According to SevenNet-l3i5 (machine-learned potential), HfSn3O8 (C2/m, No. 12) has a unit cell volume of 303.9 Å³ and a number of atoms in the cell of 24.

According to DFT-r2SCAN, Sr7Mg16CrO24 (Cm, No. 8) has a cell volume V (96 atoms) of 1167 Å³.

According to RPBE, Mg2STe (R3m) has a unit cell volume (hexagonal axes) of 358.1 Å³ and a number of formula units Z of 3.

According to DFT-r2SCAN, NiZrS2 (C2/m, No. 12) has a unit cell volume (16 atoms) of 272.5 Å³ and a volume per atom of 17.03 Å³.